1. Cd<sub>2</sub>ZnS<sub>3</sub> (Cc, monoclinic): PET-OMat-S (machine-learned potential) volume of the conventional unit cell (24 atoms) 575.7 Å³